Computed values

| Formula | Space group | System | Theory | Remark | Result |
|---|---|---|---|---|---|
| ZnFe(PO4)2 | P21/m | - | r2SCAN+U | - | mean Bader charge (Zn) 1.52 e; mean Bader charge (Fe) 2.04 e; mean Bader charge (P) 3.87 e; mean Bader charge (O) -1.41 e |
| orthorhombic K2AuSb | No. 63 | - | r²SCAN | - | bulk modulus 19 GPa |
| rhombohedral CClN | No. 160 | - | DFT-LDA | - | mean electron mass 1.23 m_e |
| (NH4)3KCu2Cl8·4H2O | P-4 | - | r2SCAN+rVV10 | - | energy above hull 0.0 meV/atom; cohesive energy 3.35 eV/atom; density 2.18 g/cm³ |
| orthorhombic NbNi2 | No. 63 | - | HSE | doubtful: it includes the strain energy of another functional's geometry | energy of formation -0.22 eV/atom |
| Sr2PdRhO6 | C2/m | - | r²SCAN | - | resistivity times mean free path along worst axis 576 ×10⁻¹⁶ Ω m²; spin polarisation of current -100 % |
| tetragonal Hf3RuCd2 | No. 123 | - | r²SCAN | - | lowest optical phonon at the zone centre (negative if imaginary) 58.78 cm⁻¹ |
| rhombohedral Mg2Au4InSn | No. 166 | - | r²SCAN | - | mean Bader charge (Mg) 1.65 e; mean Bader charge (Au) -1.11 e; mean Bader charge (In) 0.67 e; mean Bader charge (Sn) 0.48 e |
| tetragonal KCa2LaF8 | No. 123 | - | r²SCAN | - | density 3.77 g/cm³; energy above competing phases 40 meV/atom; cohesive energy 5.43 eV/atom |
| orthorhombic Ta2AsP | No. 25 | 2/2 superlattice | PET-OMat-S (machine-learned potential) | - | shear modulus (Hill average) 104.0 GPa; Young's modulus (Hill average) 263.9 GPa; Poisson's ratio (Hill average) 0.268; longitudinal speed of sound in a polycrystal 5.326 km/s; transverse speed of sound in a polycrystal 2.996 km/s; elastic Debye temperature 387.9 K |
| cubic Ca3Al2Si3O12 | No. 230 | manganese replacing aluminum | r2SCAN with HSE06 band edges | - | emission width at 300 K (hole capture at charge -1) 0.80 eV |
| orthorhombic TiWGe2Si2 | No. 22 | - | r²SCAN | - | volume 14.6 Å³/atom |
| monoclinic In2Se3 | No. 9 | native indium interstitial | r2SCAN+rVV10 with HSE06 band edges | - | transition level above valence band (+1/0) 1.46 eV; transition level below conduction band (+1/0) 0.02 eV |
| BiInO3 | R3c | (11-20) surface | r²SCAN | - | surface energy 1.08 J/m2 |
| Ba2TiSnS6 | Fm-3m | - | MACE-MPA-0 (machine-learned potential) | - | volume 24.0 Å³/atom |
| cubic Ba2TiSnO6 | No. 225 | - | GGA-PBEsol | - | static permittivity 31.0 |